rhombohedral ScRhZnCd₃ in R3m
functional: HSE06
ΔH_f: -0.22 eV per atom

L12 Fe3Ni in Pm-3m
functional: r²SCAN
ΔH_f: 0.02 eV per atom

orthorhombic Zr₂AuAg in Cmmm
functional: LDA
remark: doubtful: it includes the strain energy of another functional's geometry
ΔH_f: -0.31 eV per atom

orthorhombic Ta₂IrCo₃Ni₂ in Cmmm
functional: MACE-MPA-0 (machine-learned potential)
ΔH_f: -0.36 eV per atom

Nb5Si2As in I4/mcm
functional: r²SCAN
ΔH_f: -0.71 eV per atom

hauerite (MnS2) in Pa-3
functional: optB86b-vdW
ΔH_f: -0.58 eV per atom
lab value: formation enthalpy -224 kJ/mol (298 K)

rhombohedral ordered Hg₀.₅Cd₀.₅Te₀.₅S₀.₅ in R3m
functional: r²SCAN+rVV10
ΔH_f: -0.39 eV per atom

CaSbNO2 in I4/mcm
functional: LAK
ΔH_f: -1.59 eV per atom

La2SbBr2 in P-3m1
functional: MACE-MPA-0 (machine-learned potential)
remark: doubtful: it includes the strain energy of another functional's geometry
ΔH_f: -1.75 eV per atom

L12 TiCo3 in Pm-3m
functional: PBEsol
ΔH_f: -0.29 eV per atom

orthorhombic LaPdPt₄ in Cmmm
functional: optB88-vdW
remark: doubtful: it includes the strain energy of another functional's geometry
ΔH_f: -0.72 eV per atom

orthorhombic Sr₃Fe₂O₅ in Cmmm
functional: r²SCAN+U
ΔH_f: -2.39 eV per atom